formula  space group  case  functional  remark  result
InZn2Zr2(111) surface  Cmmm, #65  -  r2SCAN meta-GGA  -  vacuum work function 4.1 eV
ZnCs2I4  Pnma, #62  -  r²SCAN+rVV10  -  elastic stiffness constant C44 3.4 GPa; elastic stiffness constant C55 4.5 GPa; elastic stiffness constant C66 3.8 GPa
MgO  -  migration of the Mg vacancy, doubly negative  RPA+ on r²SCAN's orbitals  not checked against measurements  migration energy for a nearest-neighbour jump of 2.97 Å 2.07 eV
ZnFeSr2O6  Fm-3m, #225  at 9 GPa  WC  -  computed band gap Eg 0.0 eV
AuCa3O  Pm-3m, #221  -  r2SCAN meta-GGA  -  E_form -1.6 eV/atom
Al2IrRhCa  P4/nmm, #129  -  r2SCAN meta-GGA  -  σ_abs/V for a small spherical nanoparticle in water at λ = 400–700 nm 16 μm²/μm³; σ_abs/V for a small spherical nanoparticle in water at λ = 700–1350 nm 5.3 μm²/μm³
Zr4AgZn  P4/mmm  -  r2SCAN meta-GGA  -  elastic shear modulus 43.1 GPa; E 114 GPa; Poisson ratio 0.32; D_calc 7.15 g/cm³; bulk modulus 105 GPa; universal anisotropy index A^U 1.3
GeNb2Te4  P21/c, #14  -  r²SCAN+D4  -  cell volume per atom 27 Å3/atom
HfAuGa  P-6m2  holes  r²SCAN + SOC  The undoped crystal's own electrons and holes change the coefficient by 10 μV/K or more up to 10²¹ per cm³ at 300 K, up to 10²¹ at 600 K and up to 10²¹ at 900 K, and the second set's often at heavier doping and lower temperature too. Those values, of which some even have their sign reversed, hang on the overlap, and on giving electrons and holes the same relaxation time. HSE06 gives these bands no gap  S (300 K, doping 1e+18 cm⁻³) -16 μV/K; S (300 K, doping 1e+19 cm⁻³) -16 μV/K; S (300 K, doping 1e+20 cm⁻³) -16 μV/K; S (300 K, doping 1e+21 cm⁻³) -3 μV/K
BiCoSe  Pmn21, #31  -  r2SCAN meta-GGA  -  E_form -0.1 eV/atom
Ga4Cu2Sc3  C2/m, #12  -  r2SCAN meta-GGA  -  bandwidth of hyperbolic dispersion 0.00 eV; absorptive part ε2 of the interband dielectric function averaged from 800 to 2500 nm 32
a-SiSrOxNy (Si:Sr = 84:16, O:N = 26:74)  -  -  r²SCAN+rVV10  a learned potential made the glass; this method failed its lab check; its conductivities tend to be low  thermal conductivity at 100 K from Allen-Feldman theory 0.376 W m-1 K-1; thermal conductivity at 150 K from Allen-Feldman theory 0.583 W m-1 K-1; thermal conductivity at 200 K from Allen-Feldman theory 0.740 W m-1 K-1; thermal conductivity at 250 K from Allen-Feldman theory 0.857 W m-1 K-1; thermal conductivity at 400 K from Allen-Feldman theory 1.06 W m-1 K-1; thermal conductivity at 500 K from Allen-Feldman theory 1.14 W m-1 K-1